IrSiP (space group Pmn21) by r2SCAN meta-GGA -> net magnetic moment μ 0.0 μB/atom
V2Co3Sn2 intermetallic (space group I4/mmm) by r2SCAN meta-GGA (remark: the magnetic order is undecided) -> net magnetic moment μ 0.0 μB/atom